DFT results

Task: estimate the r2SCAN meta-GGA result for rock salt PbPo.
Answer: total magnetic moment 0.00 μB per formula unit

Task: estimate the r2SCAN+rVV10 result for triclinic Zn₄In₃Ga₃As₆Te₄ (#1).
Answer: total magnetic moment 0.00 μB per formula unit

Q: What does SOGGA give for trigonal Ce₂O₂Se (#164) (remark: other calculations of this phase find no net moment)?
A: The total magnetic moment is 1.98 μB per formula unit.

Task: estimate the r2SCAN meta-GGA result for monoclinic Zr₆Pb₂C₃Bi₄ (#12).
Answer: total magnetic moment 0.00 μB per formula unit

Task: estimate the r2SCAN+rVV10 result for rhombohedral lithium boride LiB (#166).
Answer: total magnetic moment 0.00 μB per formula unit

Q: What does HISS give for Al2V2O7 (C2/c)?
A: The total magnetic moment is 2.00 μB per formula unit.

Q: What does r2SCAN+rVV10 give for Cs6OTe (P21/m) (remark: the magnetic order is undecided)?
A: The total magnetic moment is 0.70 μB per formula unit.

Task: estimate the r2SCAN meta-GGA result for monoclinic Li₂Ta₇C₆N₂ (#12).
Answer: total magnetic moment 0.00 μB per formula unit

Task: estimate the r2SCAN meta-GGA result for monoclinic lead copper oxide Pb₄CuO₅ (#11).
Answer: total magnetic moment 0.00 μB per formula unit

Task: estimate the r2SCAN+rVV10 result for NiIrPt3Cu9Ga2 (Pm).
Answer: total magnetic moment 0.00 μB per formula unit

Q: What does r2SCAN meta-GGA give for orthorhombic Mg₅₆SnSi₇N₄₈ (#22)?
A: The total magnetic moment is 0.00 μB per formula unit.

Q: What does SOGGA11 give for tetragonal Mn₄CoAl₅ intermetallic (#123) (remark: other calculations of this phase find no net moment)?
A: The total magnetic moment is 9.04 μB per formula unit.

Q: What does HSE06 hybrid DFT give for orthorhombic rhenium iron silicide ReFe₂Si₃ (#65) (remark: another spin order may be lower)?
A: The total magnetic moment is 5.02 μB per formula unit.

Task: estimate the r2SCAN meta-GGA result for hexagonal potassium silver fluoride KAgF₂ (#194).
Answer: total magnetic moment 0.00 μB per formula unit

Q: What does r2SCAN meta-GGA give for LaZnIn2Al (I4mm)?
A: The total magnetic moment is 0.00 μB per formula unit.

Q: What does r2SCAN meta-GGA give for cubic lithium strontium silver silicide Li₁₆Sr₆AgSi₆ (#225)?
A: The total magnetic moment is 0.94 μB per formula unit.

Q: What does MS2 give for cubic strontium ruthenium aluminum oxide Sr₂RuAlO₆ (#225) (remark: not the ground state)?
A: The total magnetic moment is 3.00 μB per formula unit.

Q: What does r2SCAN meta-GGA give for tetragonal Ba₂AgAl₇ intermetallic (#115)?
A: The total magnetic moment is 0.00 μB per formula unit.

Task: estimate the DFT-LDA result for hexagonal vanadium tantalum selenide VTaSe₄ (#187) (remark: another spin order may be lower).
Answer: total magnetic moment 0.71 μB per formula unit

Task: estimate the r2SCAN meta-GGA result for tetragonal Li₂La₂Pr₄Ga intermetallic (#139) (remark: 4f moments left out).
Answer: total magnetic moment 0.00 μB per formula unit

Task: estimate the r2SCAN+U result for monoclinic lithium copper iron oxide Li₂CuFeO₄ (#10).
Answer: total magnetic moment 0.00 μB per formula unit

Task: estimate the GGA-PBEsol result for rhombohedral francium osmium fluoride FrOsF₆ (#148) (remark: other calculations of this phase find no net moment).
Answer: total magnetic moment 3.00 μB per formula unit

Task: estimate the MS-B86bl result for cubic MnNiSn intermetallic (#216).
Answer: total magnetic moment 3.75 μB per formula unit

Task: estimate the r2SCAN+U+rVV10 result for triclinic potassium nickel iodide K₂NiI₄ (#2).
Answer: total magnetic moment 0.00 μB per formula unit